ordered PtS1.4Se0.6 (P3m1)
functional: rev-vdW-DF2
unit cell volume: 284.1 Å³
number of atoms in the cell: 15

T′-CuPr2O4
functional: PET-OMat-S (machine-learned potential)
unit cell volume: 199.1 Å³
number of formula units Z: 2

Al2S3 (R-3c)
functional: r2SCAN
unit cell volume (hexagonal axes, Z = 6): 517.2 Å³
volume per atom: 17.24 Å³

Li4AgInSn2 (R-3m)
functional: PBE
unit cell volume (hexagonal axes, 24 atoms): 447.5 Å³